DFT results

CuBr doped with lithium (10^19.4 cm⁻³) and silver (10^18.4 cm⁻³) and annealed at 200 °C following growth at 200 °C in 10^−3 bar of hydrogen with anion share 1; VASP (PBEsol with hybrid band edges) (remark: hydrogen from H2 or its compound with the anion, whichever gives it the lower chemical potential; a lower limit); log10 dopant solubility [cm^-3]: 21.50
CuGaSe2, doped with 10^17.2 cm⁻³ Li, grown at 915 °C with anion share 1 and copper share 1; VASP (PBEsol with hybrid band edges) (remark: a lower limit); log10 dopant solubility [cm^-3]: 21.50